{"formula": "orthorhombic CdZnSn₄O₁₀", "sg": "Amm2, #38", "xc": "MACE-MPA-0 (machine-learned potential)", "volume of the conventional unit cell (32 atoms) [Å³]": 451.2, "volume per atom [Å³]": 14.10}
{"formula": "Ta6AlGa", "sg": "Amm2", "xc": "DFT-PBEsol", "volume of the conventional unit cell [Å³]": 270.9, "number of formula units Z": 2, "volume per atom [Å³]": 16.93}
{"formula": "TaRuNiCu", "sg": "P-1", "xc": "SevenNet-0 (machine-learned potential)", "remark": "doubtful: it relaxed to a cell whose proportions differ from the given one's by over 8%", "volume of the conventional unit cell (Z = 1) [Å³]": 55.22}
{"formula": "rock-salt HgSe", "sg": "Fm-3m, #225", "xc": "DFT-r2SCAN", "volume of the conventional unit cell (8 atoms) [Å³]": 189.9}
{"formula": "trigonal In₂Ge₂S₃", "sg": "P3m1, #156", "xc": "r2SCAN+rVV10", "volume of the conventional unit cell (14 atoms) [Å³]": 331.2}
{"formula": "trigonal KMgNiAtO₆", "sg": "P312, #149", "xc": "r2SCAN+U", "volume of the conventional unit cell (Z = 1) [Å³]": 159.3}
{"formula": "paraguanajuatite (Bi₂Se₃)", "xc": "r2SCAN+rVV10", "volume of the conventional unit cell (hexagonal axes) [Å³]": 436.4, "number of atoms in the cell": 15, "volume per atom [Å³]": 29.09}
{"formula": "KBiO2", "sg": "R-3m", "xc": "DFT (LDA)", "volume of the conventional unit cell (hexagonal axes) [Å³]": 200.4, "number of formula units Z": 3}